First-principles data

Task: estimate the r²SCAN result for Ca2 Ge1 O4 (Fddd, no. 70).
Answer: per-axis rms displacement of Ca atoms from equilibrium at 0 K 0.047 angstrom, per-axis rms displacement of Ge atoms from equilibrium at 0 K 0.036 angstrom and per-axis rms displacement of O atoms from equilibrium at 0 K 0.059 angstrom

Task: estimate the r2SCAN+rVV10 result for Be2 Cu1 Ga1 Te4 (I$\bar{4}$2m, no. 121).
Answer: per-axis rms displacement of Cu atoms from equilibrium at 0 K 0.049 angstrom, per-axis rms displacement of Be atoms from equilibrium at 0 K 0.072 angstrom, per-axis rms displacement of Ga atoms from equilibrium at 0 K 0.043 angstrom and per-axis rms displacement of Te atoms from equilibrium at 0 K 0.037 angstrom

Q: What does r²SCAN give for Na2 O3 Sn1 (C2/c, no. 15)?
A: The per-axis rms displacement of Na atoms from equilibrium at 0 K is 0.062 angstrom, the per-axis rms displacement of Sn atoms from equilibrium at 0 K is 0.030 angstrom and the per-axis rms displacement of O atoms from equilibrium at 0 K is 0.054 angstrom.

Task: estimate the r²SCAN result for C2 Hf1 N4 (Pbcn, no. 60).
Answer: per-axis rms displacement of Hf atoms from equilibrium at 0 K 0.031 angstrom, per-axis rms displacement of C atoms from equilibrium at 0 K 0.061 angstrom and per-axis rms displacement of N atoms from equilibrium at 0 K 0.067 angstrom

Task: estimate the r²SCAN result for Ba1 O3 Se1 (P2$_1$/m, no. 11).
Answer: per-axis rms displacement of Ba atoms from equilibrium at 0 K 0.039 angstrom, per-axis rms displacement of Se atoms from equilibrium at 0 K 0.041 angstrom and per-axis rms displacement of O atoms from equilibrium at 0 K 0.067 angstrom

Task: estimate the r2SCAN+rVV10 result for Cd1 Cs1 Tb1 Te3 (Cmcm, no. 63).
Answer: per-axis rms displacement of Cs atoms from equilibrium at 0 K 0.051 angstrom, per-axis rms displacement of Tb atoms from equilibrium at 0 K 0.039 angstrom, per-axis rms displacement of Cd atoms from equilibrium at 0 K 0.046 angstrom and per-axis rms displacement of Te atoms from equilibrium at 0 K 0.042 angstrom

Q: What does r²SCAN give for Ge1 Si64 (P$\bar{4}$3m, no. 215)?
A: The per-axis rms displacement of Ge atoms from equilibrium at 0 K is 0.059 angstrom and the per-axis rms displacement of Si atoms from equilibrium at 0 K is 0.049 angstrom.

Task: estimate the r2SCAN+rVV10 result for Ag1 Ga1 Te4 Zn2 (I$\bar{4}$2m, no. 121).
Answer: per-axis rms displacement of Ag atoms from equilibrium at 0 K 0.050 angstrom, per-axis rms displacement of Zn atoms from equilibrium at 0 K 0.051 angstrom, per-axis rms displacement of Ga atoms from equilibrium at 0 K 0.046 angstrom and per-axis rms displacement of Te atoms from equilibrium at 0 K 0.040 angstrom

Q: What does r²SCAN give for YNi4Si (Cmmm)?
A: The per-axis rms displacement of Y atoms from equilibrium at 0 K is 0.038 angstrom, the per-axis rms displacement of Ni atoms from equilibrium at 0 K is 0.041 angstrom and the per-axis rms displacement of Si atoms from equilibrium at 0 K is 0.047 angstrom.

Q: What does r2SCAN+rVV10 give for Mg(HSeO3)2·4H2O (C2/c)?
A: The per-axis rms displacement of Mg atoms from equilibrium at 0 K is 0.055 angstrom, the per-axis rms displacement of H atoms from equilibrium at 0 K is 0.136 angstrom, the per-axis rms displacement of Se atoms from equilibrium at 0 K is 0.046 angstrom and the per-axis rms displacement of O atoms from equilibrium at 0 K is 0.073 angstrom.

Task: estimate the r²SCAN result for Ba1 Ca4 Cu2 N4 (P4/ncc, no. 130).
Answer: per-axis rms displacement of Ba atoms from equilibrium at 0 K 0.042 angstrom, per-axis rms displacement of Ca atoms from equilibrium at 0 K 0.048 angstrom, per-axis rms displacement of Cu atoms from equilibrium at 0 K 0.044 angstrom and per-axis rms displacement of N atoms from equilibrium at 0 K 0.061 angstrom

Q: What does r2SCAN+U give for Co1 Fe4 Mg1 O8 (R3m, no. 160)?
A: The per-axis rms displacement of Mg atoms from equilibrium at 0 K is 0.048 angstrom, the per-axis rms displacement of Co atoms from equilibrium at 0 K is 0.040 angstrom, the per-axis rms displacement of Fe atoms from equilibrium at 0 K is 0.039 angstrom and the per-axis rms displacement of O atoms from equilibrium at 0 K is 0.052 angstrom.

Q: What does r²SCAN give for monoclinic AlNbO4 (C2/m)?
A: The per-axis rms displacement of Al atoms from equilibrium at 0 K is 0.043 angstrom, the per-axis rms displacement of Nb atoms from equilibrium at 0 K is 0.030 angstrom and the per-axis rms displacement of O atoms from equilibrium at 0 K is 0.054 angstrom.

Q: What does r2SCAN+U+rVV10 give for Fe2(C2O4)(HPO4)2·2H2O (P-1)?
A: The per-axis rms displacement of Fe atoms from equilibrium at 0 K is 0.042 angstrom, the per-axis rms displacement of H atoms from equilibrium at 0 K is 0.136 angstrom, the per-axis rms displacement of C atoms from equilibrium at 0 K is 0.054 angstrom, the per-axis rms displacement of P atoms from equilibrium at 0 K is 0.043 angstrom and the per-axis rms displacement of O atoms from equilibrium at 0 K is 0.063 angstrom.

Q: What does r2SCAN+rVV10 give for OsCl4 (Cmmm)?
A: The per-axis rms displacement of Os atoms from equilibrium at 0 K is 0.034 angstrom and the per-axis rms displacement of Cl atoms from equilibrium at 0 K is 0.058 angstrom.

Task: estimate the r2SCAN+rVV10 result for As3 Ge2 Sn1 (C2/m, no. 12).
Answer: per-axis rms displacement of Sn atoms from equilibrium at 0 K 0.040 angstrom, per-axis rms displacement of Ge atoms from equilibrium at 0 K 0.043 angstrom and per-axis rms displacement of As atoms from equilibrium at 0 K 0.044 angstrom

Q: What does r2SCAN+rVV10 give for Cs2 Pd3 Se4 (Fmmm, no. 69)?
A: The per-axis rms displacement of Cs atoms from equilibrium at 0 K is 0.049 angstrom, the per-axis rms displacement of Pd atoms from equilibrium at 0 K is 0.041 angstrom and the per-axis rms displacement of Se atoms from equilibrium at 0 K is 0.045 angstrom.

Q: What does r2SCAN+rVV10 give for Ba1 La2 Se4 (I$\bar{4}$2d, no. 122)?
A: The per-axis rms displacement of Ba atoms from equilibrium at 0 K is 0.037 angstrom, the per-axis rms displacement of La atoms from equilibrium at 0 K is 0.037 angstrom and the per-axis rms displacement of Se atoms from equilibrium at 0 K is 0.043 angstrom.

Task: estimate the r²SCAN result for Ag3Sn2Si3P6 (I-43m).
Answer: per-axis rms displacement of Ag atoms from equilibrium at 0 K 0.046 angstrom, per-axis rms displacement of Sn atoms from equilibrium at 0 K 0.039 angstrom, per-axis rms displacement of Si atoms from equilibrium at 0 K 0.048 angstrom and per-axis rms displacement of P atoms from equilibrium at 0 K 0.048 angstrom

Q: What does r²SCAN give for Ba1 Gd2 O5 Pd1 (P4/mbm, no. 127)?
A: The per-axis rms displacement of Ba atoms from equilibrium at 0 K is 0.037 angstrom, the per-axis rms displacement of Gd atoms from equilibrium at 0 K is 0.031 angstrom, the per-axis rms displacement of Pd atoms from equilibrium at 0 K is 0.031 angstrom and the per-axis rms displacement of O atoms from equilibrium at 0 K is 0.061 angstrom.

Task: estimate the r2SCAN+U result for NiFeTeO6 (P42nm).
Answer: per-axis rms displacement of Ni atoms from equilibrium at 0 K 0.035 angstrom, per-axis rms displacement of Fe atoms from equilibrium at 0 K 0.038 angstrom, per-axis rms displacement of Te atoms from equilibrium at 0 K 0.028 angstrom and per-axis rms displacement of O atoms from equilibrium at 0 K 0.054 angstrom

Q: What does r²SCAN give for ZrFe6Ge6 (P6/mmm)?
A: The per-axis rms displacement of Zr atoms from equilibrium at 0 K is 0.035 angstrom, the per-axis rms displacement of Fe atoms from equilibrium at 0 K is 0.039 angstrom and the per-axis rms displacement of Ge atoms from equilibrium at 0 K is 0.039 angstrom.

Task: estimate the r²SCAN result for RbBi(SCN)4 (P21212).
Answer: per-axis rms displacement of Rb atoms from equilibrium at 0 K 0.063 angstrom, per-axis rms displacement of Bi atoms from equilibrium at 0 K 0.040 angstrom, per-axis rms displacement of C atoms from equilibrium at 0 K 0.070 angstrom, per-axis rms displacement of N atoms from equilibrium at 0 K 0.076 angstrom and per-axis rms displacement of S atoms from equilibrium at 0 K 0.070 angstrom

Q: What does r²SCAN give for C15 HfZn$_2$?
A: The per-axis rms displacement of Hf atoms from equilibrium at 0 K is 0.031 angstrom and the per-axis rms displacement of Zn atoms from equilibrium at 0 K is 0.042 angstrom.

Task: estimate the r2SCAN+rVV10 result for Cs1 Ge1 S3 Sc1 (P2$_1$/m, no. 11).
Answer: per-axis rms displacement of Cs atoms from equilibrium at 0 K 0.049 angstrom, per-axis rms displacement of Sc atoms from equilibrium at 0 K 0.048 angstrom, per-axis rms displacement of Ge atoms from equilibrium at 0 K 0.046 angstrom and per-axis rms displacement of S atoms from equilibrium at 0 K 0.053 angstrom

Q: What does r²SCAN give for O2 Zr1 (Pnma, no. 62)?
A: The per-axis rms displacement of Zr atoms from equilibrium at 0 K is 0.032 angstrom and the per-axis rms displacement of O atoms from equilibrium at 0 K is 0.053 angstrom.

Task: estimate the r2SCAN+U result for Ga2V2O7 (C2/c).
Answer: per-axis rms displacement of Ga atoms from equilibrium at 0 K 0.039 angstrom, per-axis rms displacement of V atoms from equilibrium at 0 K 0.040 angstrom and per-axis rms displacement of O atoms from equilibrium at 0 K 0.060 angstrom

Q: What does r²SCAN give for Cu1 La1 S2 (P2$_1$/c, no. 14)?
A: The per-axis rms displacement of La atoms from equilibrium at 0 K is 0.036 angstrom, the per-axis rms displacement of Cu atoms from equilibrium at 0 K is 0.055 angstrom and the per-axis rms displacement of S atoms from equilibrium at 0 K is 0.051 angstrom.

Task: estimate the r²SCAN result for Ta1 W1 (Fd$\bar{3}$m, no. 227).
Answer: per-axis rms displacement of Ta atoms from equilibrium at 0 K 0.026 angstrom and per-axis rms displacement of W atoms from equilibrium at 0 K 0.026 angstrom

Q: What does r2SCAN+rVV10 give for In2 Se4 Yb1 (Cccm, no. 66)?
A: The per-axis rms displacement of Yb atoms from equilibrium at 0 K is 0.042 angstrom, the per-axis rms displacement of In atoms from equilibrium at 0 K is 0.043 angstrom and the per-axis rms displacement of Se atoms from equilibrium at 0 K is 0.046 angstrom.

Task: estimate the r2SCAN+rVV10 result for Cl4 Cs2 O2 U1 (C2/m, no. 12).
Answer: per-axis rms displacement of Cs atoms from equilibrium at 0 K 0.051 angstrom, per-axis rms displacement of U atoms from equilibrium at 0 K 0.037 angstrom, per-axis rms displacement of O atoms from equilibrium at 0 K 0.075 angstrom and per-axis rms displacement of Cl atoms from equilibrium at 0 K 0.067 angstrom

Q: What does r²SCAN give for I1 Mg1 N1 Zn1 (Pnma, no. 62)?
A: The per-axis rms displacement of Mg atoms from equilibrium at 0 K is 0.063 angstrom, the per-axis rms displacement of Zn atoms from equilibrium at 0 K is 0.049 angstrom, the per-axis rms displacement of N atoms from equilibrium at 0 K is 0.055 angstrom and the per-axis rms displacement of I atoms from equilibrium at 0 K is 0.044 angstrom.